DFT results

r2SCAN meta-GGA gives chalcopyrite MgSiAs2 an enthalpy of formation of -0.42 eV/atom.
r2SCAN meta-GGA predicts that Y3Rh2 (P-3m1, trigonal) has an enthalpy of formation of -0.72 eV/atom.
r2SCAN+D3(BJ) predicts that infinite-layer CaCuO2 has an enthalpy of formation of -2.03 eV/atom.
r2SCAN+U gives Na3Mg2WO6 (C2/m, monoclinic) an enthalpy of formation of -2.40 eV/atom.
In experiments on MnF2 (P42/mnm), the formation enthalpy is -190 kcal/mol (298 K). r2SCAN meta-GGA gives rutile MnF2 (P42/mnm) an enthalpy of formation of -2.91 eV/atom.
GGA-PBEsol gives LaScAg2Cd2P4 (P3m1, trigonal) (periodic 2/2 multilayer) an enthalpy of formation of -0.62 eV/atom.
HSE06 hybrid DFT gives NaLiMgSiTe4 (Pc, monoclinic) an enthalpy of formation of -0.71 eV/atom.
GGA-PBEsol predicts that ZrCo2Sb2 (I4/mmm, tetragonal) has an enthalpy of formation of -0.13 eV/atom.
MACE-MPA-0 (machine-learned potential) gives Zr2Nb2AlGa (I4mm) an enthalpy of formation of -0.37 eV/atom.
HSEsol gives SrGe2VO6 (C2/c) an enthalpy of formation of -2.30 eV/atom.
r2SCAN+rVV10 gives Cs2NaInP2 (Ibam) an enthalpy of formation of -0.62 eV/atom.
r2SCAN+rVV10, corrected for spin-orbit coupling predicts that Cs2NaBiCl6 (Fm-3m) has an enthalpy of formation of -1.89 eV/atom.
r2SCAN meta-GGA predicts that NaMoIn2F6 (Fm-3m, cubic) has an enthalpy of formation of -2.38 eV/atom.
r2SCAN meta-GGA predicts that ErSi2 (Cmcm, orthorhombic) has an enthalpy of formation of -0.52 eV/atom.
HSE06 hybrid DFT gives Co2PdNi4 (I4mm, tetragonal) (remark: doubtful: it includes the strain energy of another functional's geometry) an enthalpy of formation of -0.07 eV/atom.
In experiments on Zn2SiO4 (phenakite type, R-3), the formation enthalpy is -1636.8 kJ/mol, or -2.4235 eV/atom. r2SCAN+rVV10 gives Zn2SiO4 (I-42d, tetragonal) an enthalpy of formation of -2.28 eV/atom.
RPA@r2SCAN predicts that CdTiGa2 (P4/mmm, tetragonal) has an enthalpy of formation of -0.25 eV/atom.
r2SCAN meta-GGA gives Mg3Ta2O8 (C2/c, monoclinic) an enthalpy of formation of -3.05 eV/atom.
r2SCAN+rVV10 predicts that ZrSe5 (Cmcm, orthorhombic) has an enthalpy of formation of -0.79 eV/atom.
r2SCAN meta-GGA predicts that TaMn2Pt8 (C2/m) has an enthalpy of formation of -0.58 eV/atom.
r2SCAN+D3(BJ) gives Hf3Ge3S2Se10 (Cm) an enthalpy of formation of -0.85 eV/atom.
r2SCAN meta-GGA predicts that Heusler Pd2HfAl (Fm-3m, cubic) has an enthalpy of formation of -0.83 eV/atom.
HSE06 hybrid DFT predicts that WMoCo2 (P4/mmm, tetragonal) (remark: doubtful: it includes the strain energy of another functional's geometry) has an enthalpy of formation of 0.44 eV/atom.
r2SCAN meta-GGA gives ErHg3 (P63/mmc, hexagonal) an enthalpy of formation of -0.40 eV/atom.
r2SCAN+rVV10 predicts that Rb2AuSbBr6 (P1) has an enthalpy of formation of -1.08 eV/atom.
r2SCAN meta-GGA predicts that Hf4O5 (I4/m) (remark: doubtful) has an enthalpy of formation of -2.80 eV/atom.
revTPSS predicts that Hf4Si2CN (P-3m1, trigonal) has an enthalpy of formation of -1.08 eV/atom.
r2SCAN meta-GGA gives TlCuSb2S4 (Cmcm, orthorhombic) an enthalpy of formation of -0.30 eV/atom.
GGA-PBEsol gives FeBe4Al (F-43m, cubic) an enthalpy of formation of -0.24 eV/atom.
r2SCAN+rVV10 predicts that CdSe2 (Pnnm, orthorhombic) has an enthalpy of formation of -0.42 eV/atom.
MS2 predicts that C14 HfAl2 (P63/mmc) has an enthalpy of formation of -0.45 eV/atom.
r2SCAN meta-GGA predicts that RuIrCo (Pmm2, orthorhombic) has an enthalpy of formation of 0.09 eV/atom.